Calculated properties

HSE06 gives InGa3P2Sb2 (space group Cmm2) (-3% uniaxial strain along [100]) a computed band gap of 0.4 eV.